DFT results

MgPd4Pt2 (C2/m)
functional: r²SCAN
interband part of Im ε(ω) at a photon energy of 3 eV: 11
interband part of Im ε(ω) at a photon energy of 5 eV: 4.6

Zr2VRh (P4/mmm)
functional: r²SCAN
interband part of Im ε(ω) at a photon energy of 3 eV: 15
interband part of Im ε(ω) at a photon energy of 5 eV: 13

InPt3 (P63/mmc)
functional: r²SCAN
interband part of Im ε(ω) at a photon energy of 0.5 eV: 57
interband part of Im ε(ω) at a photon energy of 0.75 eV: 74
interband part of Im ε(ω) at a photon energy of 1 eV: 51
interband part of Im ε(ω) at a photon energy of 1.25 eV: 31
interband part of Im ε(ω) at a photon energy of 1.5 eV: 25
interband part of Im ε(ω) at a photon energy of 2 eV: 26

W2La2N5 (P4/mmm)
functional: r²SCAN
interband part of Im ε(ω) at a photon energy of 0.5 eV: 13
interband part of Im ε(ω) at a photon energy of 0.75 eV: 16
interband part of Im ε(ω) at a photon energy of 1 eV: 16
interband part of Im ε(ω) at a photon energy of 1.25 eV: 12
interband part of Im ε(ω) at a photon energy of 1.5 eV: 14
interband part of Im ε(ω) at a photon energy of 2 eV: 9.7

InCu5Sc6 (Cmmm)
functional: r²SCAN
interband part of Im ε(ω) at a photon energy of 3 eV: 9.3
interband part of Im ε(ω) at a photon energy of 5 eV: 10

CaHfCu10 (Pmmm)
functional: r²SCAN
interband part of Im ε(ω) at a photon energy of 0.5 eV: 114
interband part of Im ε(ω) at a photon energy of 0.75 eV: 67
interband part of Im ε(ω) at a photon energy of 1 eV: 38
interband part of Im ε(ω) at a photon energy of 1.25 eV: 20
interband part of Im ε(ω) at a photon energy of 1.5 eV: 14
interband part of Im ε(ω) at a photon energy of 2 eV: 11

BiHf4SbAs2 (P-6m2)
functional: r²SCAN
interband part of Im ε(ω) at a photon energy of 3 eV: 16
interband part of Im ε(ω) at a photon energy of 5 eV: 9.8

Zn6AuIr5 (Immm)
functional: r²SCAN
interband part of Im ε(ω) at a photon energy of 0.5 eV: 87
interband part of Im ε(ω) at a photon energy of 0.75 eV: 32
interband part of Im ε(ω) at a photon energy of 1 eV: 20
interband part of Im ε(ω) at a photon energy of 1.25 eV: 16
interband part of Im ε(ω) at a photon energy of 1.5 eV: 14
interband part of Im ε(ω) at a photon energy of 2 eV: 18

InCu4Dy (F-43m)
functional: r²SCAN
interband part of Im ε(ω) at a photon energy of 3 eV: 13
interband part of Im ε(ω) at a photon energy of 5 eV: 7.7

PtPdTi4 (P4/mmm)
functional: r²SCAN
interband part of Im ε(ω) at a photon energy of 3 eV: 12
interband part of Im ε(ω) at a photon energy of 5 eV: 11

TiPd2Zn (I4/mmm)
functional: r²SCAN
interband part of Im ε(ω) at a photon energy of 3 eV: 17
interband part of Im ε(ω) at a photon energy of 5 eV: 7.8

TaB3 (C2/m)
functional: r²SCAN
interband part of Im ε(ω) at a photon energy of 0.5 eV: 67
interband part of Im ε(ω) at a photon energy of 0.75 eV: 50
interband part of Im ε(ω) at a photon energy of 1 eV: 39
interband part of Im ε(ω) at a photon energy of 1.25 eV: 27
interband part of Im ε(ω) at a photon energy of 1.5 eV: 24
interband part of Im ε(ω) at a photon energy of 2 eV: 18

Zn4Co5 (I4/mmm)
functional: r²SCAN
interband part of Im ε(ω) at a photon energy of 3 eV: 11
interband part of Im ε(ω) at a photon energy of 5 eV: 8.9

Sr2Cu3Ge (Fmmm)
functional: r²SCAN
interband part of Im ε(ω) at a photon energy of 3 eV: 6.0
interband part of Im ε(ω) at a photon energy of 5 eV: 3.8

Al5Rh6Mg (Immm)
functional: r²SCAN
interband part of Im ε(ω) at a photon energy of 0.5 eV: 15
interband part of Im ε(ω) at a photon energy of 0.75 eV: 16
interband part of Im ε(ω) at a photon energy of 1 eV: 22
interband part of Im ε(ω) at a photon energy of 1.25 eV: 25
interband part of Im ε(ω) at a photon energy of 1.5 eV: 22
interband part of Im ε(ω) at a photon energy of 2 eV: 17

BaPt2Sb2 (P21/m)
functional: r²SCAN
interband part of Im ε(ω) at a photon energy of 3 eV: 9.1
interband part of Im ε(ω) at a photon energy of 5 eV: 8.2

GaCuIrNi (F-43m)
functional: r²SCAN
interband part of Im ε(ω) at a photon energy of 3 eV: 12
interband part of Im ε(ω) at a photon energy of 5 eV: 7.5

SnY3Te2 (C2/c)
functional: r2SCAN+rVV10
interband part of Im ε(ω) at a photon energy of 0.5 eV: 5.6
interband part of Im ε(ω) at a photon energy of 0.75 eV: 2.2
interband part of Im ε(ω) at a photon energy of 1 eV: 2.6
interband part of Im ε(ω) at a photon energy of 1.25 eV: 5.3
interband part of Im ε(ω) at a photon energy of 1.5 eV: 8.3
interband part of Im ε(ω) at a photon energy of 2 eV: 9.6

In2RhMg2 (Ibam)
functional: r²SCAN
interband part of Im ε(ω) at a photon energy of 0.5 eV: 88
interband part of Im ε(ω) at a photon energy of 0.75 eV: 71
interband part of Im ε(ω) at a photon energy of 1 eV: 53
interband part of Im ε(ω) at a photon energy of 1.25 eV: 29
interband part of Im ε(ω) at a photon energy of 1.5 eV: 21
interband part of Im ε(ω) at a photon energy of 2 eV: 17

Rh2CoYC (P4/mmm)
functional: r²SCAN
interband part of Im ε(ω) at a photon energy of 3 eV: 13
interband part of Im ε(ω) at a photon energy of 5 eV: 10

Cu2Pt3Pd4 (C2/m)
functional: r²SCAN
interband part of Im ε(ω) at a photon energy of 0.5 eV: 142
interband part of Im ε(ω) at a photon energy of 0.75 eV: 76
interband part of Im ε(ω) at a photon energy of 1 eV: 49
interband part of Im ε(ω) at a photon energy of 1.25 eV: 37
interband part of Im ε(ω) at a photon energy of 1.5 eV: 28
interband part of Im ε(ω) at a photon energy of 2 eV: 20

SnPd7P2 (I4/mmm)
functional: r²SCAN
interband part of Im ε(ω) at a photon energy of 3 eV: 10
interband part of Im ε(ω) at a photon energy of 5 eV: 7.2

Ga4Mg5Ge (P4/mmm)
functional: r²SCAN
interband part of Im ε(ω) at a photon energy of 3 eV: 13
interband part of Im ε(ω) at a photon energy of 5 eV: 3.3

GaHf3 (Pm-3m)
functional: r²SCAN
interband part of Im ε(ω) at a photon energy of 3 eV: 16
interband part of Im ε(ω) at a photon energy of 5 eV: 9.9

Sc4Rh2Cu3 (C2/m)
functional: r²SCAN
interband part of Im ε(ω) at a photon energy of 3 eV: 11
interband part of Im ε(ω) at a photon energy of 5 eV: 11

In5Cu (I4/mcm)
functional: r²SCAN
interband part of Im ε(ω) at a photon energy of 0.5 eV: 194
interband part of Im ε(ω) at a photon energy of 0.75 eV: 129
interband part of Im ε(ω) at a photon energy of 1 eV: 89
interband part of Im ε(ω) at a photon energy of 1.25 eV: 65
interband part of Im ε(ω) at a photon energy of 1.5 eV: 40
interband part of Im ε(ω) at a photon energy of 2 eV: 20

Zr3Ir2CuZnAl2 (Amm2)
functional: r²SCAN
interband part of Im ε(ω) at a photon energy of 3 eV: 15
interband part of Im ε(ω) at a photon energy of 5 eV: 10

GaCu2Pt3 (Cmmm)
functional: r²SCAN
interband part of Im ε(ω) at a photon energy of 3 eV: 13
interband part of Im ε(ω) at a photon energy of 5 eV: 6.1

Ge2Se3 (R-3m)
functional: r2SCAN+rVV10
interband part of Im ε(ω) at a photon energy of 0.5 eV: 45
interband part of Im ε(ω) at a photon energy of 0.75 eV: 15
interband part of Im ε(ω) at a photon energy of 1 eV: 7.7
interband part of Im ε(ω) at a photon energy of 1.25 eV: 8.6
interband part of Im ε(ω) at a photon energy of 1.5 eV: 6.1
interband part of Im ε(ω) at a photon energy of 2 eV: 9.3

AlInCu2Ni2Hf2 (P-4m2)
functional: r²SCAN
interband part of Im ε(ω) at a photon energy of 0.5 eV: 14
interband part of Im ε(ω) at a photon energy of 0.75 eV: 34
interband part of Im ε(ω) at a photon energy of 1 eV: 41
interband part of Im ε(ω) at a photon energy of 1.25 eV: 31
interband part of Im ε(ω) at a photon energy of 1.5 eV: 24
interband part of Im ε(ω) at a photon energy of 2 eV: 13

RhSi4As4 (P1)
functional: r²SCAN
interband part of Im ε(ω) at a photon energy of 3 eV: 17
interband part of Im ε(ω) at a photon energy of 5 eV: 16

RhBiS2 (P3m1)
functional: r2SCAN+rVV10
interband part of Im ε(ω) at a photon energy of 0.5 eV: 1.0
interband part of Im ε(ω) at a photon energy of 0.75 eV: 6.2
interband part of Im ε(ω) at a photon energy of 1 eV: 14
interband part of Im ε(ω) at a photon energy of 1.25 eV: 31
interband part of Im ε(ω) at a photon energy of 1.5 eV: 24
interband part of Im ε(ω) at a photon energy of 2 eV: 16